Computed values

- Sc3PO2 [C2/c]: DFT (r2SCAN) crystal density 4.006 g/cm3, ⟨d_NN⟩ 2.293 angstrom, cell length a 5.828 angstrom, lattice constant b 10.20 angstrom, unit cell dimension c 5.817 angstrom, β angle of the conventional unit cell 108.4 °
- CoFe7 [R-3m]: DFT-PBEsol plasma frequency of the majority-spin carriers 3.9 eV, majority-spin density of states at the Fermi level 0.73 per eV per atom, e–ph coupling parameter λ_maj of majority-spin electrons 0.28, electron–phonon transport coupling constant λ_tr for majority-spin carriers 0.29, Drude plasma energy ħω_p in the minority-spin channel 3.4 eV, minority-spin density of states at the Fermi level 0.28 per eV per atom
- I41/amd TiO2(112) on P-43m Cu3TaS4(100): r²SCAN+rVV10 with HSE06 band edges band offset VBM(TiO2) − VBM(Cu3TaS4) -2.26 eV, band offset CBM(TiO2) − CBM(Cu3TaS4) -1.52 eV
- F6Na2Pt [P321]: DFT (r2SCAN) (remark: signs depend on the cell's orientation) linear electrooptic coefficient r41 (ionic term) -0.64 pm/V, linear electrooptic coefficient r11 (ionic term) 0.11 pm/V
- Fr2Li2O4Si [P-1]: DFT (r2SCAN) mean atoms-in-molecules (AIM) charge on Fr 0.84 e, mean atoms-in-molecules (AIM) charge on Li 0.89 e, mean atoms-in-molecules (AIM) charge on Si 3.27 e, mean atoms-in-molecules (AIM) charge on O -1.68 e
- F6Fr2LuTl [Fm-3m]: DFT (r2SCAN) number of electrons in occupied 6s states per Tl atom 1.9, mean energy of the filled thallium 6s states measured from the valence band edge -2.08 eV, number of electrons in occupied 6p states per Tl atom 0.5, mean energy of the filled thallium 6p states measured from the valence band edge -3.92 eV, number of electrons in occupied 5d states per Lu atom 1.1, mean energy of the filled lutetium 5d states measured from the valence band edge -3.43 eV
- CoHfO6Sr2 [P4/mmm]: r²SCAN+U net magnetic moment μ 0.30 μB/atom
- chalcopyrite GaSb0.5As0.5: hybrid DFT (HSE06) computed band gap 1.07 eV [experimental value: GaSb0.5As0.5 (alloy, F-43m): band gap 0.81 eV]
- AsNbO5 [P4/n], Cl-for-O substitution, 2c site at fractional coordinates (0.25, 0.25, 0.73), growth optimized for forming this defect: r²SCAN with HSE06 band edges (remark: further charges may be stable) formation energy E_f of the defect with charge 0 for a Fermi level at the top of the valence band 2.73 eV
- C6H12N2S4 [C2/m]: r²SCAN+rVV10 electron effective mass at 19° from the normal to the bc plane 0.60 m0, electron mass 19° off the c-axis 0.92 m0, m_e*[010] 2.1 m0
- Co3Si [P6_3/mmc], under uniaxial strain of +3% in the [0001] direction: PBEsol+DMFT maximum PM-phase persistent d-shell moment 0.302 Bohr magnetons, maximum short-time (τ = 0) d-shell moment 1.444 Bohr magnetons, mass enhancement m*/m 1.582
- C6H10MnN8O [P-1]: r²SCAN+rVV10 C44 6.8 GPa, C55 11.0 GPa, C66 14.1 GPa, C14 0.1 GPa, C15 -0.6 GPa, C16 -1.8 GPa
- Y2Ir2Sn [C2/c]: DFT (r2SCAN) ⟨ε_2^inter⟩ (800–2500 nm) 32
- Al9ErFe4Si6 [P4_2/nmc]: DFT (r2SCAN) formation energy per atom -0.29 eV/atom
- La2Co2Ga2C [C2/m]: DFT (r2SCAN) ρλ along the worst axis 43.7 ×10⁻¹⁶ Ω m²
- NdZnAsO [P4/nmm]: DFT (r2SCAN) formation energy per atom -2.00 eV/atom